AgAsF6 (R-3); r2SCAN; constant-volume heat capacity (Cv, 50 K) 54.4 J/(mol K); constant-volume heat capacity (Cv, 100 K) 84.8 J/(mol K); constant-volume heat capacity (Cv, 200 K) 132.0 J/(mol K); constant-volume heat capacity (Cv, 298 K) 159.2 J/(mol K); constant-volume heat capacity (Cv, 600 K) 187.2 J/(mol K); constant-volume heat capacity (Cv, 1000 K) 194.4 J/(mol K)
tetragonal SrAu2P (I-4m2); r2SCAN; energy above hull (E_hull) 45 meV atom⁻¹; cohesive energy (E_coh) 3.75 eV per atom; DOS(E_F) 0.52 per eV per atom; γ_band 4.92 mJ/(mol K²); mass per unit volume 9.24 g/cc; heat of formation with spin-orbit effects included -0.759 eV per atom
orthorhombic La3IrSn (Pnma); r2SCAN; energy above hull (E_hull) 0.0 meV atom⁻¹; cohesive energy (E_coh) 5.29 eV per atom; DOS(E_F) 0.68 per eV per atom; γ_band 8.00 mJ/(mol K²); mass per unit volume 7.79 g/cc; heat of formation with spin-orbit effects included -0.843 eV per atom
tetragonal ScCu2Zn2 (I4/mmm); r2SCAN; energy above hull (E_hull) 101 meV atom⁻¹; cohesive energy (E_coh) 3.14 eV per atom; DOS(E_F) 0.47 per eV per atom; γ_band 5.55 mJ/(mol K²); mass per unit volume 6.59 g/cc